At the HISS level, Ta$_2$Ru$_2$CN (Pm, No. 6) shows a unit cell volume of 73.62 Å³, a number of atoms in the cell of 6 and a volume per atom of 12.27 Å³.
At the vdW-DF-cx level, MgZn$_2$O$_3$ (P$\bar{3}$m1, No. 164) shows a unit cell volume of 117.3 Å³, a number of atoms in the cell of 12 and a volume per atom of 9.774 Å³.
At the MACE-MPA-0+D3(BJ) (machine-learned potential) level, calcium pyroselenite (CaSe$_2$O$_5$) (C2/c, No. 15) shows a unit cell volume of 514.4 Å³, a number of atoms in the cell of 32 and a volume per atom of 16.07 Å³.
At the RPBE level, ZnTiWO$_6$ (Cm, No. 8) shows a conventional cell volume of 226.4 Å³ and a number of atoms in the cell of 18.
At the hybrid DFT (HSE06) level, BeAgVO$_4$ (I$\bar{4}$, No. 82) shows a volume of the unit cell (Z = 2) of 183.9 Å³.
According to HSE12, cubic tantalum(IV) carbide has a unit cell volume of 87.80 Å³ and a number of formula units Z of 4.
According to DFT (r2SCAN), AgAuF$_5$ (Imma, No. 74) has a cell volume (28 atoms) of 525.6 Å³ and a volume per atom of 18.77 Å³.
According to r2SCAN+rVV10, tetragonal rubidium hexaiodotellurate(IV) (P4/mnc, No. 128) has a volume of the unit cell of 766.8 Å³ and a number of formula units Z of 2.
According to hybrid DFT (HSE06), Y$_3$RhZn$_2$ (P4/mmm, No. 123) has a cell volume V of 132.0 Å³, a number of formula units Z of 1 and a volume per atom of 22.01 Å³.
At the r2SCAN+rVV10 level, Ge$_3$OF$_4$ (P2$_1$3, No. 198) shows a cell volume of 485.1 Å³ and a number of atoms in the cell of 32.
According to r2SCAN+U+rVV10, K$_3$Ag$_2$NiBr$_9$ (P2$_1$/m, No. 11) has a unit cell volume (30 atoms) of 853.5 Å³.
According to DFT (r2SCAN), Sn$_3$Ge$_4$S$_3$Se$_4$ (R3m, No. 160) (remark: doubtful: it relaxed to a cell whose proportions differ from the given one's by over 8%) has a volume of the unit cell (hexagonal axes) of 1039 Å³ and a number of atoms in the cell of 42.
At the PBE+D2 level, manganous chloride (MnCl$_2$) (Fm$\bar{3}$m, No. 225) (remark: not the ground state) shows a cell volume V (12 atoms) of 255.4 Å³ and a volume per atom of 21.28 Å³.
According to DFT (r2SCAN), NiGe2 (C2/m) has a cell volume of 180.1 Å³ and a number of atoms in the cell of 12.
According to r2SCAN+U, calcium-ferrite-type CaCr$_2$O$_4$ has a unit-cell volume of 287.0 Å³ and a number of atoms in the cell of 28.
At the PBE+U level, LiCu3Cr2F12 (Cmmm) shows a conventional cell volume of 442.8 Å³ and a number of atoms in the cell of 36.